## half-Heusler RhThSb
r²SCAN+rVV10 and r²SCAN results
remark: signs depend on the cell's orientation
piezoelectric strain coefficient (d14): 6.9 pC/N

## TaCoGe in F-43m
r²SCAN results
remark: signs depend on the cell's orientation
piezoelectric strain coefficient (d14): -2.1 pC/N

## ordered Mg0.5Zn0.5S in I-42d, No. 122
r²SCAN results
remark: signs depend on the cell's orientation
piezoelectric strain coefficient (d14): 5.6 pC/N
piezoelectric strain coefficient (d36): 6.8 pC/N

## C5A3 (pentacalcium trialuminate)
r²SCAN results
remark: signs depend on the cell's orientation
piezoelectric strain coefficient (d15): -6.7 pC/N
piezoelectric strain coefficient (d24): -0.7 pC/N
piezoelectric strain coefficient (d31): 0.6 pC/N
piezoelectric strain coefficient (d32): -0.7 pC/N
piezoelectric strain coefficient (d33): -0.2 pC/N

## rhombohedral perovskite cesium germanium chloride
r²SCAN+rVV10 and r²SCAN results
remark: signs depend on the cell's orientation
piezoelectric strain coefficient (d15): -13.9 pC/N
piezoelectric strain coefficient (d22): 3.1 pC/N
piezoelectric strain coefficient (d31): -7.0 pC/N
piezoelectric strain coefficient (d33): -12.5 pC/N

## half-Heusler SnCoTa
r²SCAN results
remark: signs depend on the cell's orientation
piezoelectric strain coefficient (d14): -14.5 pC/N

## C3H5CdNO2S in P2_12_12_1, No. 19
r²SCAN+rVV10 and r²SCAN results
remark: signs depend on the cell's orientation
piezoelectric strain coefficient (d14): 7.1 pC/N
piezoelectric strain coefficient (d25): -1.0 pC/N
piezoelectric strain coefficient (d36): 2.1 pC/N

## InYBa2S5 in Cmc2_1, No. 36
r²SCAN+rVV10 and r²SCAN results
remark: signs depend on the cell's orientation
piezoelectric strain coefficient (d15): 1.1 pC/N
piezoelectric strain coefficient (d24): 7.6 pC/N
piezoelectric strain coefficient (d31): -1.4 pC/N
piezoelectric strain coefficient (d32): 6.4 pC/N
piezoelectric strain coefficient (d33): -0.8 pC/N

## ordered Bi2Te1.5Se1.5 in R3m, No. 160
r²SCAN+rVV10 and r²SCAN results
remark: signs depend on the cell's orientation
piezoelectric strain coefficient (d15): -12.5 pC/N
piezoelectric strain coefficient (d22): -4.1 pC/N
piezoelectric strain coefficient (d31): 0.6 pC/N
piezoelectric strain coefficient (d33): -7.7 pC/N